Computed values

## fluorite-type HgF2
r2SCAN results
cell volume V: 170.7 Å³
number of atoms in the cell: 12

## AlVMo2O6 (R32)
r2SCAN results
cell volume V (hexagonal axes, 60 atoms): 604.8 Å³

## MgAc2ZrO6 (C2/m)
r2SCAN results
cell volume V (20 atoms): 275.8 Å³

## RbInP2S6 (P312)
HSE06 results
cell volume V: 285.7 Å³
number of formula units Z: 1
volume per atom: 28.57 Å³

## beta-InSe
PET-MAD-S 1.6+D3(BJ) (machine-learned potential) results
cell volume V (Z = 4): 235.5 Å³

## CuAl3As2Se2 (P-4m2)
r2SCAN results
cell volume V (Z = 1): 177.9 Å³

## Rb5H4 (P-3m1)
r²SCAN+rVV10 results
cell volume V: 282.0 Å³
number of atoms in the cell: 9

## In4GaAsSb4 (Imm2)
SevenNet-0 (machine-learned potential) results
cell volume V (20 atoms): 675.8 Å³